First-principles data

Compound	Symmetry	System	Functional	Remark	Result
C6H8As2O4	P2_1/c, No. 14	-	HSE06+D3(BJ)	-	ΔH_f -0.27 eV/atom
MgMnSe2	R3m, No. 160	-	r²SCAN + spin-orbit coupling	-	magnetocrystalline anisotropy constant 0.051 MJ/m³
SrAs3	C2/m, No. 12	p-type transport	r²SCAN + spin-orbit coupling	The undoped crystal's own electrons and holes change the coefficient by 10 μV/K or more up to 10²⁰ per cm³ at 300 K, up to 10²⁰ at 600 K and up to 10²⁰ at 900 K, and the second set's often at heavier doping and lower temperature too. Those values, of which some even have their sign reversed, hang on the overlap, and on giving electrons and holes the same relaxation time. r2SCAN can close a real gap	thermoelectric power (TEP) at 900 K with doping of 1e+18 per cubic centimetre -7 μV/K; thermoelectric power (TEP) at 900 K with doping of 1e+19 per cubic centimetre -5 μV/K; thermoelectric power (TEP) at 900 K with doping of 1e+20 per cubic centimetre 17 μV/K; thermoelectric power (TEP) at 900 K with doping of 1e+21 per cubic centimetre 35 μV/K
CoNb3S6	P6_322, No. 182	-	r2SCAN	-	bulk modulus K 86 GPa